GaLaCa (P6<sub>3</sub>/mmc, No. 194) / r2SCAN / ΔE<sub>hull</sub>: 0.0 meV/atom / E<sub>coh</sub>: 3.47 eV/atom / density of states at the Fermi level: 0.11 per eV per atom / bare Sommerfeld coefficient: 0.78 mJ/(mol K²) / mass per unit volume: 4.78 g cm⁻³
Pd<sub>9</sub>Mn<sub>2</sub>Te (P4/mmm, No. 123) / r2SCAN / ΔE<sub>hull</sub>: 41 meV/atom / E<sub>coh</sub>: 4.11 eV/atom / density of states at the Fermi level: 0.74 per eV per atom / bare Sommerfeld coefficient: 21.0 mJ/(mol K²) / mass per unit volume: 10.7 g cm⁻³ / SOC-corrected formation energy: -0.300 eV/atom
PuBrCl (P3m1) / r2SCAN+rVV10 / ΔE<sub>hull</sub>: 105 meV/atom / E<sub>coh</sub>: 4.17 eV/atom / density of states at the Fermi level: 0.46 per eV per atom / bare Sommerfeld coefficient: 3.24 mJ/(mol K²) / mass per unit volume: 6.99 g cm⁻³ / SOC-corrected formation energy: -1.944 eV/atom
Sr3Ni2Cu2P4 (P-3m1) / r2SCAN / ΔE<sub>hull</sub>: 59 meV/atom / E<sub>coh</sub>: 4.13 eV/atom / density of states at the Fermi level: 0.33 per eV per atom / bare Sommerfeld coefficient: 8.5 mJ/(mol K²) / mass per unit volume: 4.97 g cm⁻³
CoScAsH (P4/nmm, No. 129) / r2SCAN / ΔE<sub>hull</sub>: 84 meV/atom / E<sub>coh</sub>: 4.20 eV/atom / density of states at the Fermi level: 0.45 per eV per atom / bare Sommerfeld coefficient: 4.24 mJ/(mol K²) / mass per unit volume: 6.15 g cm⁻³
In<sub>4</sub>ZnBa (Cmcm, No. 63) / r2SCAN / ΔE<sub>hull</sub>: 93 meV/atom / E<sub>coh</sub>: 2.53 eV/atom / density of states at the Fermi level: 0.38 per eV per atom / bare Sommerfeld coefficient: 5.34 mJ/(mol K²) / mass per unit volume: 6.78 g cm⁻³
Al<sub>3</sub>Cr<sub>2</sub>Ti<sub>4</sub>C<sub>3</sub> (C2/c, No. 15) / r2SCAN / ΔE<sub>hull</sub>: 109 meV/atom / E<sub>coh</sub>: 5.52 eV/atom / density of states at the Fermi level: 0.39 per eV per atom / bare Sommerfeld coefficient: 11.0 mJ/(mol K²) / mass per unit volume: 4.46 g cm⁻³
Ga<sub>4</sub>Cu<sub>4</sub>La<sub>3</sub> (Immm, No. 71) / r2SCAN / ΔE<sub>hull</sub>: 50 meV/atom / E<sub>coh</sub>: 3.99 eV/atom / density of states at the Fermi level: 0.75 per eV per atom / bare Sommerfeld coefficient: 19.5 mJ/(mol K²) / mass per unit volume: 6.96 g cm⁻³
ScY<sub>2</sub>LaSb<sub>4</sub> (P2/m, No. 10) / r2SCAN+rVV10 / ΔE<sub>hull</sub>: 45 meV/atom / E<sub>coh</sub>: 4.86 eV/atom / density of states at the Fermi level: 0.11 per eV per atom / bare Sommerfeld coefficient: 2.16 mJ/(mol K²) / mass per unit volume: 5.90 g cm⁻³ / SOC-corrected formation energy: -1.323 eV/atom
Nb<sub>2</sub>P<sub>5</sub> (Pnma, No. 62) / r2SCAN / ΔE<sub>hull</sub>: 19 meV/atom / E<sub>coh</sub>: 4.90 eV/atom / density of states at the Fermi level: 0.44 per eV per atom / bare Sommerfeld coefficient: 7.28 mJ/(mol K²) / mass per unit volume: 5.05 g cm⁻³
MgPt4Cu3 (Pmma) / r2SCAN / ΔE<sub>hull</sub>: 56 meV/atom / E<sub>coh</sub>: 4.85 eV/atom / density of states at the Fermi level: 0.41 per eV per atom / bare Sommerfeld coefficient: 7.76 mJ/(mol K²) / mass per unit volume: 14.87 g cm⁻³ / SOC-corrected formation energy: -0.311 eV/atom
PdLa<sub>2</sub>P<sub>2</sub> (P6<sub>3</sub>/mmc, No. 194) / r2SCAN / ΔE<sub>hull</sub>: 1 meV/atom / E<sub>coh</sub>: 5.34 eV/atom / density of states at the Fermi level: 0.22 per eV per atom / bare Sommerfeld coefficient: 2.60 mJ/(mol K²) / mass per unit volume: 6.21 g cm⁻³
Pd<sub>12</sub>Ti<sub>3</sub>Mg (P4/mmm, No. 123) / r2SCAN / ΔE<sub>hull</sub>: 0.0 meV/atom / E<sub>coh</sub>: 4.69 eV/atom / density of states at the Fermi level: 0.43 per eV per atom / bare Sommerfeld coefficient: 16.3 mJ/(mol K²) / mass per unit volume: 10.08 g cm⁻³
Al<sub>2</sub>Ga<sub>3</sub>La<sub>3</sub> (Cmcm, No. 63) / r2SCAN / ΔE<sub>hull</sub>: 41 meV/atom / E<sub>coh</sub>: 4.09 eV/atom / density of states at the Fermi level: 0.40 per eV per atom / bare Sommerfeld coefficient: 7.44 mJ/(mol K²) / mass per unit volume: 5.74 g cm⁻³
AlPt<sub>9</sub>Ta<sub>2</sub> (P4/mmm, No. 123) / r2SCAN / ΔE<sub>hull</sub>: 57 meV/atom / E<sub>coh</sub>: 6.59 eV/atom / density of states at the Fermi level: 0.54 per eV per atom / bare Sommerfeld coefficient: 15.2 mJ/(mol K²) / mass per unit volume: 19.3 g cm⁻³ / SOC-corrected formation energy: -0.690 eV/atom
Hf2TiIr3 (Immm) / r2SCAN / ΔE<sub>hull</sub>: 0.0 meV/atom / E<sub>coh</sub>: 7.50 eV/atom / density of states at the Fermi level: 0.36 per eV per atom / bare Sommerfeld coefficient: 5.10 mJ/(mol K²) / mass per unit volume: 16.09 g cm⁻³ / SOC-corrected formation energy: -1.039 eV/atom
TaCr<sub>3</sub>K<sub>3</sub>Se<sub>8</sub> (R-3m, No. 166) / r2SCAN+rVV10 / ΔE<sub>hull</sub>: 42 meV/atom / E<sub>coh</sub>: 4.00 eV/atom / density of states at the Fermi level: 0.16 per eV per atom / bare Sommerfeld coefficient: 5.7 mJ/(mol K²) / mass per unit volume: 4.90 g cm⁻³ / SOC-corrected formation energy: -1.066 eV/atom
Ca2YNi9 (R-3m) / r2SCAN / ΔE<sub>hull</sub>: 1 meV/atom / E<sub>coh</sub>: 4.39 eV/atom / density of states at the Fermi level: 0.63 per eV per atom / bare Sommerfeld coefficient: 17.9 mJ/(mol K²) / mass per unit volume: 6.84 g cm⁻³
Sn<sub>4</sub>Cu<sub>2</sub>NbTi (P4mm, No. 99) / r2SCAN / ΔE<sub>hull</sub>: 71 meV/atom / E<sub>coh</sub>: 4.06 eV/atom / density of states at the Fermi level: 0.30 per eV per atom / bare Sommerfeld coefficient: 5.68 mJ/(mol K²) / mass per unit volume: 8.26 g cm⁻³ / SOC-corrected formation energy: -0.066 eV/atom
Ta<sub>2</sub>TiTe<sub>4</sub> (C2/m, No. 12) / r2SCAN / ΔE<sub>hull</sub>: 42 meV/atom / E<sub>coh</sub>: 4.76 eV/atom / density of states at the Fermi level: 0.37 per eV per atom / bare Sommerfeld coefficient: 6.09 mJ/(mol K²) / mass per unit volume: 8.93 g cm⁻³ / SOC-corrected formation energy: -0.516 eV/atom
CrW<sub>3</sub>B<sub>4</sub> (Amm2, No. 38) / r2SCAN / ΔE<sub>hull</sub>: 0.0 meV/atom / E<sub>coh</sub>: 6.91 eV/atom / density of states at the Fermi level: 0.39 per eV per atom / bare Sommerfeld coefficient: 7.44 mJ/(mol K²) / mass per unit volume: 13.44 g cm⁻³ / SOC-corrected formation energy: -0.375 eV/atom
GaBa<sub>2</sub>Ge (P2<sub>1</sub>/m, No. 11) / r2SCAN / ΔE<sub>hull</sub>: 32 meV/atom / E<sub>coh</sub>: 3.31 eV/atom / density of states at the Fermi level: 0.08 per eV per atom / bare Sommerfeld coefficient: 0.76 mJ/(mol K²) / mass per unit volume: 5.04 g cm⁻³
Al<sub>5</sub>Zn<sub>4</sub>Ag (C2/m, No. 12) / r2SCAN / ΔE<sub>hull</sub>: 63 meV/atom / E<sub>coh</sub>: 2.63 eV/atom / density of states at the Fermi level: 0.31 per eV per atom / bare Sommerfeld coefficient: 7.3 mJ/(mol K²) / mass per unit volume: 5.37 g cm⁻³
Fe6B2P (Immm) / r2SCAN / ΔE<sub>hull</sub>: 104 meV/atom / E<sub>coh</sub>: 5.03 eV/atom / density of states at the Fermi level: 0.53 per eV per atom / bare Sommerfeld coefficient: 11.34 mJ/(mol K²) / mass per unit volume: 7.25 g cm⁻³